1T-SnS2; LDA; calculated E_gap 1.4 eV; vs experiment: band gap 2.31 eV
olivine Mg2SiO4; HSE06; calculated E_gap 6.7 eV; vs experiment: band gap 8.8 eV (forsterite, 298 K, approximate value)
sodium lead chloride Na2PbCl6 in R-3; r2SCAN+rVV10; calculated E_gap 2.1 eV
SiTeS in P21/c; DD-RSH-CAM with spin-orbit coupling; calculated E_gap 2.6 eV
Co-Pt-Ni compound Co2Pt4Ni3 in C2/m; HSE06; calculated E_gap 0.0 eV
ordered AlP0.4As0.6 in I-4m2, at 6 GPa; DD-r2SCANH; calculated E_gap 2.3 eV
Th4AgAs3 in Pm-3m; HSE06; calculated E_gap 0.0 eV
Hf-Ti-Pt compound Hf2TiPt9 in P-3m1, -2.25% biaxial strain in the (0001) plane; HSE06; calculated E_gap 0.0 eV
Al6P5As in P-4m2, +1.6% uniaxial strain along [001], other dimensions held; SOGGA11; calculated E_gap 0.9 eV
Hf-Co compound HfCo3 in Pm-3m, on the lattice of HfIr3; HSE06; calculated E_gap 0.0 eV
barium calcium silver antimonide Ba2CaAg3Sb4 in P-4m2; r2SCAN+rVV10; calculated E_gap 0.0 eV
CrGeON in Pmc21; HSE06; calculated E_gap 1.4 eV
Ca2Mg2AgAu3Zn2 in C2; PBEsol; calculated E_gap 0.0 eV
EuMnOS in P63mc; HSE06; calculated E_gap 1.7 eV
SrCu6F8 in R-3, +0.75% biaxial strain in the (0001) plane; HSE06; calculated E_gap 1.9 eV
C15H12ClF2N3O3 in P-1; HSE06; calculated E_gap 2.4 eV
Cr(OH)3 in R-3; r2SCAN+U; calculated E_gap 2.8 eV; vs experiment: Cr(OH)3 (phase not stated): optical gap 2.4 eV (anodic passive film on chromium, photocurrent spectroscopy)
Sr3MgSiN4 in Pnna; HSE06; calculated E_gap 2.5 eV
Nb-Rh compound NbRh8 in I4/mmm, (110) surface plane, 11.4 Å film; PBEsol; calculated E_gap 0.0 eV
sodium gold cobalt oxide Na2AuCoO4 in Amm2, (010) surface plane, 5.4 Å film; HSE06 (remark: not the ground state); calculated E_gap 2.3 eV
Bi2O2S in P-3m1; GW (G0W0 from r2SCAN); calculated E_gap 2.4 eV
cesium magnesium lead sulfide Cs2MgPbS4 in I-42m; TASK; calculated E_gap 2.3 eV
cubic quadruple perovskite SrMn7O12; r2SCAN; calculated E_gap 0.0 eV
W-Ir compound WIr8 in I4/mmm, (001) surface plane, 3.8 Å film; HISS; calculated E_gap 0.0 eV